Q: What does PBEsol give for tetragonal ordered Sc0.75Ga0.25N (I4/mmm)?
A: The S(298.15 K) is 36.00 J/(mol K).

Q: What does PBEsol give for hexagonal trilithium antimonide (Li3Sb) (P63/mmc)?
A: The S(298.15 K) is 111.04 J/(mol K).